HSE06 run on monoclinic K2BaCd2Te4 (C2/m) finished: mean Ba-site bond distance (CN = 10) = 3.708 Å